{"compound": "Al6Ge", "space_group": "P-4m2", "method": "r²SCAN", "magnetic moment [μB/formula unit]": 0.00}
{"compound": "tetragonal barium dicarbide", "space_group": "I4/mmm", "method": "r²SCAN", "magnetic moment per formula unit [μB]": 0.00}